Calculated properties

Formula, Symmetry, Functional, Result
Ba2MgZn7, P-4m2, DFT-r2SCAN, unit cell volume 228.8 Å³; number of formula units Z 1
KCaAsCl6, P312, r2SCAN+rVV10, volume of the unit cell (Z = 1) 262.1 Å³; volume per atom 29.12 Å³
Ru2CoNi, P2/m, PET-OMat-S (machine-learned potential), unit cell volume 51.22 Å³; number of atoms in the cell 4
CaAgZn10, Pmmm, DFT-r2SCAN, conventional cell volume 196.4 Å³; number of atoms in the cell 12; volume per atom 16.37 Å³